Task: estimate the HSE06 hybrid DFT result for neutral Li at an interstitial site (Liᵢ) in monoclinic Ge₅Si₂C [Cm] (cell size N_atoms = 32).
Answer: mean density of states in a window of roughly ±0.4 eV centred on E_F 0.087 states/eV per atom

Q: What does DFT-LDA give for rhombohedral Zr₂Al₂Si₂C₅ [R3̄m]?
A: The mean density of states in a window of roughly ±0.4 eV centred on E_F is 0.135 states/eV per atom.

Q: What does r²SCAN+rVV10 give for Fe5Al8 [I-43m]?
A: The mean density of states in a window of roughly ±0.4 eV centred on E_F is 0.354 states/eV per atom, the spin polarization near the Fermi level is -32.87 % and the largest local spin magnetic moment μ_spin is 2.190 Bohr magnetons.

Q: What does HSE12s give for a Pd dopant on a Pt site (Pd_Pt) in L12 PtCu₃ (substitution level 1/8)?
A: The mean density of states in a window of roughly ±0.4 eV centred on E_F is 0.233 states/eV per atom.

Q: What does HISS give for cubic perovskite BaNbO₃ [Pm3̄m]?
A: The mean density of states in a window of roughly ±0.4 eV centred on E_F is 0.218 states/eV per atom.

Q: What does r2SCAN meta-GGA give for a neutral Al vacancy defect (Vac_Al) (site 2 of 3) in tetragonal MoRu₄Al₃ [P4/mmm] (cell size N_atoms = 32)?
A: The mean density of states in a window of roughly ±0.4 eV centred on E_F is 0.527 states/eV per atom.

Q: What does DFT (PBEsol) give for tetragonal BaMnCoP₂ [I4̄m2]?
A: The mean density of states in a window of roughly ±0.4 eV centred on E_F is 0.619 states/eV per atom.

Q: What does DFT (PBEsol) give for a H dopant on an O site (H_O) (5-fold site) in hexagonal Ca₅Ir₃O₁₂ [P6̄2m] (substitution level 1/24) (remark: doubtful: the average over energy may be far from the value at the Fermi level itself, and can even change the other way)?
A: The mean density of states in a window of roughly ±0.4 eV centred on E_F is 0.483 states/eV per atom.

Task: estimate the TM result for a neutral Au-on-Sb antisite (Au_Sb) in hexagonal Ti₄AuC₂Sb [P6̄m2] (cell size N_atoms = 32).
Answer: mean density of states in a window of roughly ±0.4 eV centred on E_F 0.616 states/eV per atom

Task: estimate the LAK result for Ti4InPb [Amm2] (1 + 1 superlattice).
Answer: mean density of states in a window of roughly ±0.4 eV centred on E_F 0.959 states/eV per atom

Q: What does HSE06+D3(BJ) give for monoclinic C₇H₆N₂S₈ [C2] (remark: doubtful: a missing or small moment may come from starting with too little spin, or none)?
A: The mean density of states in a window of roughly ±0.4 eV centred on E_F is 0.108 states/eV per atom.

Q: What does r²SCAN+SOC give for tetragonal NbMo₂Pt [P4₂/mmc]?
A: The mean density of states in a window of roughly ±0.4 eV centred on E_F is 1.066 states/eV per atom.

Q: What does HISS give for tetragonal Fe₃AlSi₂ [P4/mmm]?
A: The mean density of states in a window of roughly ±0.4 eV centred on E_F is 0.169 states/eV per atom.

Q: What does r²SCAN+rVV10 give for trigonal InSb₄Se₇ [P3̄m1]?
A: The mean density of states in a window of roughly ±0.4 eV centred on E_F is 0.240 states/eV per atom.

Task: estimate the r²SCAN+SOC result for orthorhombic Ta₆Cr₅Mn [Immm].
Answer: mean density of states in a window of roughly ±0.4 eV centred on E_F 0.954 states/eV per atom

Q: What does DFT (PBEsol) give for orthorhombic CoPd₂Ni₃As₃ [Amm2]?
A: The mean density of states in a window of roughly ±0.4 eV centred on E_F is 0.508 states/eV per atom, the Voigt–Reuss–Hill shear modulus is 38.64 GPa, the VRH Young's modulus is 108.4 GPa, the highest phonon frequency at q = 0 for the cell used in the calculation is 281.8 1/cm, the mixing energy relative to CoNiAs and PdNiAs in the P6̄2m structure is -3.219 meV per atom and the Poisson's ratio from the Hill-averaged bulk and shear moduli is 0.403.